Compound & Space group & Functional & Result \\
\hline
BaTi6O12 & C2/m & r²SCAN+U & NN Ti–O separation 1.91 Å; NN Ba–O separation 2.80 Å \\
RbAg2Cd2Cl7 & I4/mmm & r²SCAN+rVV10 & NN Cd–Cl separation 2.54 Å; NN Ag–Cl separation 2.68 Å; NN Rb–Cl separation 3.64 Å \\
RbK2UCl6 & R3 & r²SCAN+U & NN U–Cl separation 2.78 Å; NN K–Cl separation 3.08 Å; NN Rb–Cl separation 3.21 Å \\
CuP4S3Br & Cmce & r²SCAN+rVV10 & NN P–S separation 2.09 Å; NN Cu–P separation 2.22 Å; NN Cu–Br separation 2.46 Å \\